Cs3NaIrO6 (R-3c) | r2SCAN shifted to the HSE06 gap | n(E ⊥ c) at 589 nm: 2.50 | refractive index for 589 nm light polarised parallel to the c-axis: 1.14
BiMgGaS4 (Imma) | r2SCAN shifted to the HSE06 gap | n (E ∥ a, λ = 589 nm): 3.13 | refractive index along the b axis at 589 nm: 3.26 | refractive index for 589 nm light polarised parallel to the c-axis: 3.30
HgCdO2 (C2/m) | r2SCAN shifted to the HSE06 gap | refractive index along the b axis at 589 nm: 2.17 | refractive index at 589 nm for light polarized at 10° to a: 2.21 | n at 589 nm along the indicatrix axis 21° from the crystallographic c axis: 2.57
C14H19NO (P21) | r2SCAN+rVV10 shifted to the HSE06 gap | refractive index at 589 nm for light polarized at 30° to a: 1.65 | refractive index along the b axis at 589 nm: 1.68 | n at 589 nm along the indicatrix axis 43° from the crystallographic c axis: 1.78
Ba6Co5O15 (P1) | r2SCAN+U shifted to the HSE06 gap | refractive index at 589 nm for light polarized at 37° to a: 2.29 | principal refractive index at 589 nm (45° from b): 2.29 | principal refractive index at 589 nm (51° from b): 2.61
CsSb(AsO4)2 (P-3) | r2SCAN shifted to the HSE06 gap | n(E ⊥ c) at 589 nm: 1.70 | refractive index for 589 nm light polarised parallel to the c-axis: 1.75
Ti3Nb3Pb2 (R32) | r²SCAN (remark: doubtful: two programs disagree under PBEsol) | n at 589 nm: 3.291
FrHo5S8 (C2/m) | r2SCAN+rVV10 shifted to the HSE06 gap | n at 589 nm along the indicatrix axis 18° from the crystallographic c axis: 2.34 | refractive index at 589 nm for light polarized at 32° to a: 2.41 | refractive index along the b axis at 589 nm: 2.46